YAg4Al2 [I4/mmm]; DFT-r2SCAN; interband ε2 (3 eV): 15; interband ε2 (5 eV): 4.3
Mg4Ni2In3 [C2/m]; DFT-r2SCAN; interband ε2 (0.5 eV): 86; interband ε2 (0.75 eV): 57; interband ε2 (1 eV): 40; interband ε2 (1.25 eV): 28; interband ε2 (1.5 eV): 22; interband ε2 (2 eV): 20
Zr5PtSb3 [P63/mcm]; DFT-r2SCAN; interband ε2 (0.5 eV): 56; interband ε2 (0.75 eV): 41; interband ε2 (1 eV): 44; interband ε2 (1.25 eV): 34; interband ε2 (1.5 eV): 23; interband ε2 (2 eV): 19
SrCuAuP [P4/nmm]; DFT-r2SCAN; interband ε2 (0.5 eV): 33; interband ε2 (0.75 eV): 19; interband ε2 (1 eV): 11; interband ε2 (1.25 eV): 11; interband ε2 (1.5 eV): 10; interband ε2 (2 eV): 7.3